Calculated properties

Calculations on the (010) surface of Sc₂IrCoGa₄ (space group Amm2) (6.1 Å film) with DFT-r2SCAN yield a workfunction of 4.32 eV.
With DFT-PBEsol, we obtain for Na₂ScSbS₄ (space group P2/m) a compression modulus of 50 GPa.
Calculations on electrons in antifluorite Rb2O (space group Fm-3m) with HSE06+SOC yield a Seebeck coefficient α for a doping density of 1e+18/cm³ at 600 K of -456 uV/K, a Seebeck coefficient α for a doping density of 1e+19/cm³ at 600 K of -262 uV/K and a Seebeck coefficient α for a doping density of 1e+20/cm³ at 600 K of -98 uV/K.
With r2SCAN+rVV10, we obtain for La3CuSiSe7 (space group P63) (at 600 K) a 100 × F_cubic/F_harmonic at classical thermal displacements of 25, a percentage contribution of four-phonon processes to the scattering of heat-carrying phonons of 8 and a tunnelling contribution as a percentage of thermal conductivity of 21.
Calculations on amorphous Sn46In27Hf16Ga11 oxide with r2SCAN+rVV10 (remark: a learned potential made the glass; this method failed its lab check; its conductivities tend to be low) yield a κAF(600 K) of 0.919 W/m·K.
With r2SCAN+rVV10, we obtain for K3AsSe4 (space group Pnma) a B/G ratio of 1.79, a longitudinal sound velocity of 3.03 km/s, a sound velocity vT (shear mode) of 1.71 km/s, an average sound speed v_avg of 1.91 km/s, a Debye temperature TD of 180 K and an amorphous limit of the lattice thermal conductivity of 0.36 W/m·K.
Calculations on free carriers (electrons) in AgBSe₂ (space group I-42d) with r2SCAN+SOC yield a largest ratio of power factor to scattering time at 300 K of 18 ×10¹⁰ W/(m K² s), a largest ratio of power factor to scattering time at 600 K of 48 ×10¹⁰ W/(m K² s) and a largest ratio of power factor to scattering time at 900 K of 75 ×10¹⁰ W/(m K² s).
Calculations on Sr₂Ga₃Sn (space group P6/mmm) with DFT-r2SCAN yield an enthalpy of formation of -0.63 eV per atom.
Calculations on Nd on Ca's site in Ca2MgAs2 (space group Cmc21) (site 4a at 0 0.2 0.34, in the growth that favours it most) with r2SCAN+rVV10 with HSE06 band edges yield a ΔEf(q = +1) with the Fermi energy at the VBM of -0.67 eV, a ΔEf(q = 0) with the Fermi energy at the VBM of 1.19 eV, a ΔEf(q = -1) with the Fermi energy at the VBM of 3.42 eV and a ΔEf(q = -2) with the Fermi energy at the VBM of 5.67 eV.
Calculations on AgGa2Al (space group R3m) with DFT-r2SCAN yield a ρλ along the worst axis of 8.91 ×10⁻¹⁶ Ω m².
With r2SCAN+rVV10, we obtain for C₁₂H₉BrClN₃O₄ (space group P-1) an electric field gradient (EFG) Vzz at bromine nuclei of 78.1 ×10²¹ V/m², a ηQ(Br) of 0.13, a modulus of the bromine nuclear quadrupole coupling e²Qq/h of 583 MHz, a highest-frequency Br NQR line of 292 MHz, an electric field gradient (EFG) Vzz at chlorine nuclei of 35.7 ×10²¹ V/m² and a ηQ(Cl) of 0.16.
With r2SCAN with HSE06 band edges, we obtain for a tin dopant on an indium site (Sn_In) in BaIn₂O₄ (space group P2₁/m) (site 2e at 0.84 0.25 0.89) a (+/0) charge transition level above the VBM of 3.67 eV and a (+/0) charge transition level below the CBM of 0.03 eV.
Calculations on Zn₂SiO₄-V (space group Imma) (-3% biaxial strain in the (001) plane) with DFT-PBEsol yield a strain energy per atom of 17.68 meV/atom and a mean in-plane stress σ∥ (positive = tensile) of -9.883 GPa.
Calculations on La₂ZrPd₉ (space group P4/mmm) with DFT-r2SCAN yield an average Bader charge of La of 1.46 e, an average Bader charge of Zr of 1.81 e and an average Bader charge of Pd of -0.52 e.
Calculations on Al₃Ba/Al₂O₃ with DFT-r2SCAN (remark: a learned potential made the glass) yield an electrode work function (WF) after interface cleavage of 2.31 eV and a work of adhesion Wad for rigid separation of 1.25 J/m².
Calculations on Ti₂MoGe₂Si₄ (space group C222) with DFT-PBEsol yield a resistivity ρ at 300 K of 17.7 μΩ-cm.